First-principles data

formula & symmetry & case & method & remark & result & experimental value \\
\hline
amorphous C58H28Si14 at 1.901 g/cm³ & - & - & r2SCAN+rVV10 & a learned potential made the glass & specific heat capacity in the harmonic approximation at 500 K 1.35 J/(g K); specific heat capacity in the harmonic approximation at 600 K 1.50 J/(g K) & - \\
rhombohedral Cs2O12Te3Tm & R-3m, rhombohedral & - & HSE06 hybrid DFT & 4f levels left out & computed band gap in one spin channel 3.69 eV & - \\
trigonal ordered Pd2Te0.5S0.5 & P-3m1, trigonal & superlattice with 2/2 periodicity & r2SCAN+rVV10 & - & heat of formation -0.2 eV/atom & - \\
tetragonal Ba5Gd8O21Zn4 & I4/m, tetragonal & - & r2SCAN meta-GGA & - & F_vib(50 K) 48 meV/atom; F_vib(100 K) 45 meV/atom; F_vib(200 K) 32 meV/atom; F_vib(298 K) 9 meV/atom; F_vib(600 K) -100 meV/atom; F_vib(1000 K) -302 meV/atom & - \\
tetragonal ordered ZrCuSiAs0.5P0.5 & P4mm, tetragonal & - & r2SCAN meta-GGA & - & per-atom electron population of the occupied As(4s) states 1.5; band center ε_4s − EF of occupied As states -12.23 eV; per-atom electron population of the occupied As(4p) states 3.9; band center ε_4p − EF of occupied As states -4.24 eV; per-atom electron population of the occupied P(3p) states 4.0; band center ε_3p − EF of occupied P states -4.47 eV & - \\
tetragonal CaPtRhSi2 & I-4m2, tetragonal & - & r2SCAN meta-GGA & - & DOS at EF 0.47 per eV per atom & - \\
orthorhombic Ir3MgY3Zn2 & Amm2, orthorhombic & - & r2SCAN meta-GGA & - & computed electronic band gap Eg with SOC included 0.00 eV & - \\
Ag2PO4 & I4/mmm & - & r2SCAN meta-GGA & - & average Bader charge of Ag 0.88 e; average Bader charge of P 3.86 e; average Bader charge of O -1.40 e & - \\
trigonal CaCs3F9Sr2 & P-3m1, trigonal & - & r2SCAN meta-GGA & - & effective mass of holes in the a–b plane 9.2 m_0; c-axis hole effective mass 10 m_0 & - \\
orthorhombic Mo2NiRh & Pmmm, orthorhombic & - & r2SCAN meta-GGA & - & heat of formation -0.1 eV/atom & - \\
monoclinic CaF8Zn3 & Cm, monoclinic & - & r2SCAN meta-GGA & signs depend on the cell's orientation & piezoelectric tensor component e11 -0.44 C/m²; piezoelectric tensor component e12 -0.14 C/m²; piezoelectric tensor component e13 -0.31 C/m²; piezoelectric tensor component e15 0.07 C/m²; piezoelectric tensor component e24 -0.10 C/m²; piezoelectric tensor component e26 0.03 C/m² & - \\
tetragonal GaNi14Si & P4/mmm, tetragonal & - & r2SCAN with spin–orbit coupling & - & μ₀M_spin 0.56 T & - \\
rock salt potassium fluoride & - & geometry optimized with r2SCAN & r2SCAN with independent particles and G0W0's gap & - & electronic part of the relative permittivity (εel) 1.83 & electronic permittivity = 1.85 (square of refractive index) \\
CaCu5-type Cu5Eu & - & - & r2SCAN+U & - & mean atomic spin moment of europium including its induced spin density 7.42 μ_B & - \\
cubic GaRh7 & Fm-3m, cubic & - & r2SCAN+rVV10+SOC & - & D(E) averaged from about 0.2 eV below to about 0.2 eV above EF 0.982 states/eV per atom & - \\
tetragonal BFe5Si2 & I4/mcm, tetragonal & - & r2SCAN meta-GGA & - & metric chroma (C*) 4; CIELAB lightness 78; a* 0.00; CIELAB b* 4; plasma energy (minimum over polarisation directions) 1.26 eV; second-largest principal plasma energy ħω_p as a fraction of the largest 0.95 & - \\
orthorhombic Al2GaMg5 & Cmcm, orthorhombic & - & r2SCAN meta-GGA & - & Drude plasma energy ħΩ_p 6.37 eV; root-mean-square Fermi velocity 8.65 ×10⁵ m/s; ρ0λ product 11.3 ×10⁻¹⁶ Ω m²; minimum plasma frequency 5.87 eV; ħω_p (max) 6.66 eV; resistivity × MFP along the best axis 10.5 ×10⁻¹⁶ Ω m² & - \\
rhombohedral As3Ga6InSb4 & R3m, rhombohedral & - & r2SCAN meta-GGA & - & volume 27 Å³ per atom & - \\
hexagonal AlCuTb & P-62m, hexagonal & - & r2SCAN meta-GGA & - & second-largest principal plasma energy ħω_p as a fraction of the largest 0.75; solar absorptance of a flat surface 43 %; luminous transmittance in daylight (200 nm film) 0.00 %; plasmonic figure of merit −ε′/ε″ at 555 nm 0.03; reflectance at 555 nm 53 %; 555 nm reflectivity contrast between light polarizations 1 points & - \\
rhombohedral B2GeMnO6 & R-3, rhombohedral & - & r2SCAN+U & - & DOS effective mass md* of the conduction band 0.90 m_0; electron effective density of states (Nc) at 300 K 2.1e+19 cm^-3; E(next same-spin CB) − E(lowest CB) 0.86 eV; effective mass of a hole (m*h) 6.7 m_0; mdh* 10 m_0; effective density of states in the valence band at 300 K 8.5e+20 cm^-3 & - \\
tetragonal Ag2CaMg2 & I4/mmm, tetragonal & - & vdW-DF2 & without LO-TO splitting & top zone-centre optical mode 264 cm^-1 & - \\
SrTaO2N & Pc & - & r2SCAN meta-GGA & - & DOS effective mass md* of the conduction band 0.71 m_0; electron effective density of states (Nc) at 300 K 1.5e+19 cm^-3; splitting between the lowest and second-lowest conduction bands 0.05 eV; effective mass of a hole (m*h) 1.6 m_0; mdh* 3.0 m_0; effective density of states in the valence band at 300 K 1.3e+20 cm^-3 & - \\
orthorhombic HfN5Y4 & Immm, orthorhombic & - & DFT-LDA & - & shear modulus 149 GPa; modulus of elasticity 359 GPa & - \\
trigonal CHf3N3Zr & P3m1, trigonal & - & DFT (PBEsol) & - & heat of formation -1.6 eV/atom & - \\